DFT results

Task: estimate the rev-vdW-DF2 result for Pd2GeS6 [C2/m].
Answer: E$_{f}$ -0.35 eV atom⁻¹

Task: estimate the r2SCAN+rVV10 result for C$_{4}$H$_{4}$F$_{3}$LiO$_{6}$S [P2$_{1}$/c].
Answer: E$_{f}$ -1.18 eV atom⁻¹

Q: What does r2SCAN give for potassium cobalt iridium telluride (KCoIr$_{2}$Te$_{8}$) [P$\bar{1}$]?
A: The E$_{f}$ is -0.36 eV atom⁻¹.

Q: What does r2SCAN+rVV10 give for intermetallic NbW$_{3}$ [Fm$\bar{3}$m]?
A: The E$_{f}$ is -0.06 eV atom⁻¹.

Q: What does r2SCAN give for Li2TlNbS4 [I-42m]?
A: The E$_{f}$ is -1.14 eV atom⁻¹.

Task: estimate the r2SCAN+rVV10 result for rubidium thallium tantalum iodide (RbTl$_{2}$TaI$_{8}$) [P2/m].
Answer: E$_{f}$ -0.74 eV atom⁻¹

Task: estimate the r2SCAN+U result for Fe$_{3}$O$_{16}$P$_{4}$V [Pm].
Answer: E$_{f}$ -2.28 eV atom⁻¹

Task: estimate the r2SCAN+rVV10, corrected for spin-orbit coupling result for ThOS (thorium oxysulfide) [P4/nmm].
Answer: E$_{f}$ -3.41 eV atom⁻¹